orthorhombic Sn<sub>2</sub>Cu<sub>3</sub>Rh<sub>6</sub>Si (Immm, No. 71) | optPBE-vdW | cell volume V (24 atoms): 346.5 Å³
Ti2Ta2C3 (C2/m) | r2SCAN meta-GGA | cell volume V (14 atoms): 167.0 Å³
orthorhombic NbHfN<sub>2</sub> (Pmma, No. 51) | GGA-PBE | cell volume V (Z = 2): 90.03 Å³
hexagonal Zn<sub>8</sub>Au<sub>24</sub>Th<sub>4</sub>Ba<sub>11</sub>Cs (P6/mmm, No. 191) | r2SCAN meta-GGA | cell volume V (Z = 1): 1301 Å³ | volume per atom: 27.10 Å³
wurtzite zinc monoselenide (P6<sub>3</sub>mc, No. 186) | BLYP | cell volume V (Z = 2): 100.2 Å³
monoclinic Bi<sub>3</sub>SbTe<sub>6</sub> (Pm, No. 6) | PBE+D3(BJ) | cell volume V (Z = 1): 329.8 Å³ | volume per atom: 32.98 Å³
tetragonal SrLiP (P4/nmm, No. 129) | r2SCAN meta-GGA | cell volume V: 130.5 Å³ | number of atoms in the cell: 6
monoclinic CrTlF<sub>4</sub> (C2/c, No. 15) | r²SCAN+U | cell volume V (24 atoms): 350.4 Å³
orthorhombic WNbCP (Pmma, No. 51) | GGA-PBEsol | cell volume V (8 atoms): 103.2 Å³ | volume per atom: 12.90 Å³
tetragonal CdKP (P4/nmm, No. 129) | r²SCAN+rVV10 | cell volume V: 151.7 Å³ | number of formula units Z: 2
cubic AlAg (Pm-3m, No. 221) | r2SCAN meta-GGA | cell volume V (2 atoms): 32.77 Å³
tetragonal Zn<sub>2</sub>Na<sub>2</sub>CSe (P4mm, No. 99) | PET-OMat-S (machine-learned potential) | cell volume V (Z = 1): 109.8 Å³ | volume per atom: 18.30 Å³
trigonal In<sub>6</sub>P<sub>2</sub>AsSb<sub>3</sub> (P3m1, No. 156) | SevenNet-l3i5 (machine-learned potential) | cell volume V: 383.8 Å³ | number of atoms in the cell: 12
V2Pd3Pt3 (Fmmm) | HSE06 hybrid DFT | cell volume V (32 atoms): 473.8 Å³
Al3P2Sb (P3m1) | MACE-MPA-0 (machine-learned potential) | cell volume V (6 atoms): 139.4 Å³
TiVSi4 (Amm2) | GGA-PBE | cell volume V: 165.5 Å³ | number of formula units Z: 2
rhombohedral AlNi<sub>3</sub>Mn<sub>2</sub>S<sub>8</sub> (R-3m, No. 166) | r²SCAN+rVV10 | cell volume V (hexagonal axes): 705.1 Å³ | number of formula units Z: 3
tetragonal Fe<sub>4</sub>Nb<sub>4</sub>TaP<sub>4</sub> (I4/m, No. 87) | r2SCAN meta-GGA | cell volume V (Z = 2): 354.1 Å³
Ne (P63/mmc) | r²SCAN+D3(BJ) (remark: doubtful: two programs disagree under rVV10) | cell volume V: 34.59 Å³ | number of atoms in the cell: 2 | volume per atom: 17.30 Å³
hexagonal silver monoiodide (P6<sub>3</sub>/mmc, No. 194) | r²SCAN+rVV10 | cell volume V (4 atoms): 113.0 Å³ | volume per atom: 28.25 Å³
monoclinic Al<sub>3</sub>InP<sub>2</sub>Sb<sub>2</sub> (Cm, No. 8) | SCAN0 | cell volume V: 406.4 Å³ | number of atoms in the cell: 16
tetragonal Mn<sub>5</sub>Mo<sub>2</sub>WB<sub>2</sub> (P4/mbm, No. 127) | r2SCAN meta-GGA | cell volume V (Z = 2): 233.0 Å³ | volume per atom: 11.65 Å³
Mg2GeO4 (I4/mmm) | r2SCAN meta-GGA | cell volume V (Z = 2): 143.6 Å³
Cu2CdSiS4 (I-42m) | r2SCAN meta-GGA | cell volume V: 304.8 Å³ | number of formula units Z: 2